Within DFT (PBEsol), cesium potassium gold phosphide (CsKAuP) [P21/m] is found to have an atomic volume of 30.4 Å³ per atom.